First-principles data

orthorhombic YInS₃ (Ama2) by HSE06 => computed band gap 3.03 eV